According to PBEsol, Ca2LaYIn4Si4 (C2/m) has a unit cell volume (24 atoms) of 573.4 Å³ and a volume per atom of 23.89 Å³.
At the r2SCAN level, MnMoV₄ (P4/mmm) shows a unit cell volume of 80.46 Å³ and a number of atoms in the cell of 6.
At the LDA level, HfSBr (R3m) shows a volume of the unit cell (hexagonal axes) of 195.1 Å³ and a number of atoms in the cell of 9.
At the MS0 level, TiNbMoGa (P4mm) shows a conventional cell volume (Z = 1) of 64.27 Å³ and a volume per atom of 16.07 Å³.
At the PET-OMAD-S (machine-learned potential) level, CuInW2O8 (C2/c) shows a volume of the conventional unit cell (Z = 4) of 553.5 Å³ and a volume per atom of 11.53 Å³.
At the r2SCAN+rVV10 level, ottemannite ditin trisulfide shows a unit cell volume (Z = 4) of 474.8 Å³ and a volume per atom of 23.74 Å³.
According to PBEsol, CsCl-type CdSr has a unit cell volume (Z = 1) of 62.87 Å³.
According to SOGGA11, SnCdLiNaTe₄ (I4̄) has a cell volume of 610.2 Å³ and a number of atoms in the cell of 16.